crystal	space group	system	method	remark	result
TiPd2Al3 intermetallic	No. 123	-	r2SCAN	-	net magnetic moment 0.0 μB per atom
ScVPd6 intermetallic	No. 123	-	r2SCAN	-	states at the Fermi level 0.50 per eV per atom
ordered Mg1.5Zn0.5In	No. 72	-	r2SCAN	-	field gradient Vzz (Zn) 1.46 ×10²¹ V/m²; field gradient's asymmetry (Zn) 0.09; quadrupole coupling size (Zn) 4.30 MHz; highest NQR line (Zn) 1.29 MHz; field gradient Vzz (In) -7.03 ×10²¹ V/m²; field gradient's asymmetry (In) 0.26
potassium sodium hafnium fluoride (KNaHfF6)	No. 149	-	HSE06	-	bulk modulus 21 GPa
BaSrYNbO6	No. 2	n-type carriers	HSE06+SOC	-	Seebeck coefficient at 300 K (doping 1e+18 per cm³) -612 μV/K; Seebeck coefficient at 300 K (doping 1e+19 per cm³) -415 μV/K; Seebeck coefficient at 300 K (doping 1e+20 per cm³) -227 μV/K; Seebeck coefficient at 300 K (doping 1e+21 per cm³) -81 μV/K
La3FeBi intermetallic	No. 160	-	r²SCAN+rVV10	-	volume 29 Å³ per atom
hafnium titanium nitride (HfTi2N)	No. 65	-	r2SCAN	-	formation energy -1.1 eV per atom
PdSbO4	No. 109	-	r2SCAN	-	density 6.99 g/cm³; energy above competing phases -2 meV/atom; cohesive energy 4.05 eV/atom; states at Fermi level 0.12 per eV per atom
Ca3Si8P14	P21/c	O on P's site, site 4e at 0.41 0.1 0.29	HSE06	-	transition level above valence band (+1/-1) 0.52 eV; transition level below conduction band (+1/-1) 1.00 eV
YPt4Au4 intermetallic	No. 139	neutral Va_Pt center	r2SCAN	-	change of the net moment by a vacancy 0.00 μB
ordered Ga0.75Al0.25P	No. 215	Va_P center	r²SCAN with HSE06 band edges	further charges may be stable	zero phonon line (hole capture at charge 0) 1.21 eV; relaxation energy (hole capture at charge 0) 0.49 eV; mean phonon energy (hole capture at charge 0) 21 meV; lower bound on the Huang Rhys factor (hole capture at charge 0) 23.8; classical barrier to nonradiative capture (hole capture at charge 0) 0.27 eV; emission peak if radiative (hole capture at charge 0) 0.72 eV
CsLiZnPo2	No. 119	-	r²SCAN+rVV10	-	mean electron effective mass 0.14 electron masses